Computed values

| compound | symmetry | method | remark | result |
|---|---|---|---|---|
| Al5BP6 | Cm | LDA | - | unit cell volume (Z = 2) 439.8 Å³ |
| AlGa3Sb2As2 | Amm2 | MACE-MPA-0 (machine-learned potential) | - | unit cell volume 426.1 Å³; number of atoms in the cell 16; volume per atom 26.63 Å³ |
| Pb5Ba3Li2 | P4/mbm | r2SCAN | - | volume of the conventional unit cell (20 atoms) 647.8 Å³ |
| ZnBa2O3 | Immm | PBEsol+D3(BJ) | - | conventional cell volume (12 atoms) 201.6 Å³ |
| KCsSbH | P3m1 | HSE06 | - | conventional cell volume (Z = 1) 158.4 Å³ |
| anticotunnite Li2O | - | CHGNet 0.3.0 (machine-learned potential) | - | conventional cell volume 96.26 Å³; number of formula units Z 4 |
| MoLiNaO4 | Imma | PBEsol | - | cell volume V 338.2 Å³; number of formula units Z 4; volume per atom 12.08 Å³ |
| Ni2SbTe2 | P6_3/mmc | r2SCAN+rVV10 | - | unit cell volume (Z = 2) 208.3 Å³ |
| NbTi4Zr2N7 | R-3m | LDA | - | cell volume (hexagonal axes, Z = 3) 421.5 Å³ |
| LiOH | Ama2 | r2SCAN+rVV10 | - | unit cell volume 90.84 Å³; number of atoms in the cell 12 |
| ZnCdMgTe3 | P6_3mc | PET-OMAD-S (machine-learned potential) | - | cell volume (12 atoms) 381.9 Å³; volume per atom 31.83 Å³ |
| InTlPo | P-3m1 | r2SCAN+rVV10 | - | volume of the unit cell (6 atoms) 202.6 Å³ |
| Al5InAs6 | C2 | PBEsol | - | cell volume V (24 atoms) 566.8 Å³ |
| NiMn2N | I4/mmm | r2SCAN+rVV10 | - | cell volume (8 atoms) 87.28 Å³ |
| NpSr2KO5 | Immm | r2SCAN | - | unit cell volume (Z = 2) 319.1 Å³ |
| LaO2 | I4/mmm | MACE-MPA-0 (machine-learned potential) | - | cell volume 83.96 Å³; number of atoms in the cell 6 |
| PbTlIBr2 | Cmc2_1 | r2SCAN | - | volume of the conventional unit cell 749.3 Å³; number of atoms in the cell 20 |
| Rh2Ru2ScY | Imm2 | r2SCAN | - | volume of the conventional unit cell 203.5 Å³; number of formula units Z 2 |
| LaCaN4 | C2 | r2SCAN+rVV10 | - | volume of the conventional unit cell (12 atoms) 164.6 Å³ |
| Ni8Nb | I4/mmm | SevenNet-l3i5 (machine-learned potential) | - | volume of the unit cell (Z = 2) 206.4 Å³ |
| SnGeSe4 | P-42c | LDA | doubtful: it relaxed to a cell whose proportions differ from the given one's by over 8% | unit-cell volume 319.2 Å³; number of formula units Z 2; volume per atom 26.60 Å³ |
| B4PAsSb2 | Amm2 | r2SCAN | - | volume of the unit cell (16 atoms) 244.3 Å³; volume per atom 15.27 Å³ |
| CsW2N6 | Fd-3m | PET-MAD-S 1.6 (machine-learned potential) | - | unit cell volume (72 atoms) 1274 Å³ |
| Mn3HgO6 | P2/m | r2SCAN+U | - | unit cell volume 254.2 Å³; number of atoms in the cell 20; volume per atom 12.71 Å³ |
| MnWTa4 | P4/mmm | r2SCAN | - | unit-cell volume (6 atoms) 98.22 Å³ |
| SnGeSeTe | R3m | PBEsol | - | cell volume (hexagonal axes) 316.5 Å³; number of formula units Z 3 |
| ZnBa2TeO6 | Fm-3m | PBEsol | - | unit cell volume 534.6 Å³; number of formula units Z 4 |
| Na2Al2SeS3 | C2 | PBEsol | - | cell volume (16 atoms) 368.7 Å³ |
| MoTiNb2 | F-43m | PBEsol | - | conventional cell volume 262.5 Å³; number of atoms in the cell 16 |
| PbSnS2 | R-3m | LDA | - | unit cell volume (hexagonal axes, Z = 3) 292.4 Å³; volume per atom 24.37 Å³ |
| Ga2CuAsTe2 | I-4m2 | r2SCAN+rVV10 | - | volume of the conventional unit cell (Z = 2) 304.9 Å³ |
| AlCd2Ca3 | P4/mmm | PBEsol | - | volume of the conventional unit cell 156.4 Å³; number of atoms in the cell 6; volume per atom 26.07 Å³ |